{"compound": "SrGaZr2N4", "space_group": "Cmcm", "method": "r2SCAN meta-GGA", "imaginary part of the interband dielectric function at 0.5 eV": 4.6, "imaginary part of the interband dielectric function at 0.75 eV": 2.3, "imaginary part of the interband dielectric function at 1 eV": 1.5, "imaginary part of the interband dielectric function at 1.25 eV": 1.0, "imaginary part of the interband dielectric function at 1.5 eV": 0.84, "imaginary part of the interband dielectric function at 2 eV": 2.4}
{"compound": "orthorhombic LaRh (010)/cubic ScPt3 (100)", "method": "r2SCAN+rVV10", "work of separation [J/m²]": 3.39, "d_min (film–substrate) [Å]": 2.98, "contact potential across the interface [eV]": -2.42}
{"compound": "Zr2TiNi", "space_group": "P4/mmm", "method": "r2SCAN+rVV10", "calculated Eg [eV]": 0.00}
{"compound": "CuScSnS3", "space_group": "Pnma", "method": "r2SCAN shifted to the HSE06 gap", "calculated offset of the absorption onset above the band gap [eV]": 0.13, "absorption threshold for vertical transitions at α = 10 μm⁻¹ [eV]": 2.80, "direct-transition absorption coefficient α(589 nm) [per μm]": 0.00, "η_max of an ideal 0.5 μm thick solar cell (direct transitions only) [%]": 11.5}